| Compound | Symmetry | Theory | Result |
|---|---|---|---|
| cubic K2TeCl6 | Fm-3m | PET-OMat-S (machine-learned potential) | cell volume 1119 Å³; number of formula units Z 4; volume per atom 31.08 Å³ |
| Sn2GeSiO8 | No. 12 | BEEF-vdW | cell volume 257.1 Å³; number of formula units Z 2 |
| KAgO | No. 129 | MACE-MPA-0 (machine-learned potential) | cell volume (6 atoms) 108.9 Å³ |
| green phase BaHo2CuO5 | - | HSE06 | cell volume 484.6 Å³; number of atoms in the cell 36; volume per atom 13.46 Å³ |
| SmZn5 | F-43m | PBE | cell volume 436.3 Å³; number of atoms in the cell 24; volume per atom 18.18 Å³ |
| TaNb3N4 | Pm | PET-OMat-S (machine-learned potential) | cell volume 106.5 Å³; number of formula units Z 1 |
| GaBAs2 | No. 160 | MACE-MPA-0+D3(BJ) (machine-learned potential) | cell volume (hexagonal axes, 12 atoms) 217.4 Å³; volume per atom 18.12 Å³ |
| Ba2CuCoN2 | No. 57 | r2SCAN | cell volume 965.8 Å³; number of atoms in the cell 48 |